Computed values

ScCuF4 (R-3m, rhombohedral) / SevenNet-l3i5 (machine-learned potential) / unit cell volume (hexagonal axes): 218.7 Å³ / number of formula units Z: 3
NbBiBa2O6 (P4/mmm, tetragonal) / PBEsol / unit cell volume: 155.6 Å³ / number of formula units Z: 1 / volume per atom: 15.56 Å³
Mn2AsCl (P4mm) / rev-vdW-DF2 / unit cell volume (Z = 1): 81.15 Å³
Ga4YN5 (Pmn2_1, orthorhombic) / r2SCAN / unit cell volume (Z = 8): 968.0 Å³ / volume per atom: 12.10 Å³
B1 GeC / PBEsol+D3(BJ) / unit cell volume: 81.15 Å³ / number of atoms in the cell: 8
YSc2Ru (P4/mmm) / r2SCAN / unit cell volume (4 atoms): 90.88 Å³
NiFeKF5 (Imma, orthorhombic) / PBE+U / unit cell volume (32 atoms): 498.2 Å³
Sn3SSeTe (I4mm, tetragonal) / PBEsol / unit cell volume (12 atoms): 328.3 Å³
AuIr2La2 (Immm, orthorhombic) / r2SCAN / unit cell volume (10 atoms): 226.4 Å³
FeCu3Se4 (P-43m, cubic) / HISS / unit cell volume (Z = 1): 174.6 Å³
ThSiH (Cmcm, orthorhombic) / r2SCAN / unit cell volume: 200.8 Å³ / number of atoms in the cell: 12
GaAlBAs2P (C2) / r2SCAN / unit cell volume (Z = 4): 450.4 Å³
InAlP2 (Cm) / PET-OMat-S+D3(BJ) (machine-learned potential) / unit cell volume (8 atoms): 182.1 Å³
La2NbAg (P21/c) / r2SCAN / unit cell volume (80 atoms): 2221 Å³
InCl3 (C2/m, monoclinic) / PBE / unit cell volume: 515.8 Å³ / number of formula units Z: 4
Ti5Si (Cmmm) / MACE-MPA-0 (machine-learned potential) / unit cell volume (12 atoms): 193.1 Å³
NbOsAs (F-43m) / PBEsol / unit cell volume (Z = 4): 211.3 Å³ / volume per atom: 17.61 Å³
CoBr2 (P-3m1, trigonal) / r2SCAN+rVV10 / unit cell volume: 73.08 Å³ / number of atoms in the cell: 3
Ni3Pt3FeTi (P-4m2, tetragonal) / MACE-MPA-0 (machine-learned potential) / unit cell volume (8 atoms): 107.6 Å³ / volume per atom: 13.45 Å³
SnS2 (Pnnm, orthorhombic) / rVV10 / unit cell volume (6 atoms): 163.1 Å³
Li6Ac2AsP3 (Cm) / r2SCAN / unit cell volume: 467.1 Å³ / number of formula units Z: 2
PtNd (Cmcm, orthorhombic) / MACE-MPA-0 (machine-learned potential) / unit cell volume: 195.8 Å³ / number of formula units Z: 4 / volume per atom: 24.47 Å³
Ni2NbV3 (P4/mmm, tetragonal) / SevenNet-l3i5 (machine-learned potential) / unit cell volume (6 atoms): 79.79 Å³ / volume per atom: 13.30 Å³
Ag2LaF6 (C2/m, monoclinic) / r2SCAN / unit cell volume: 312.7 Å³ / number of atoms in the cell: 18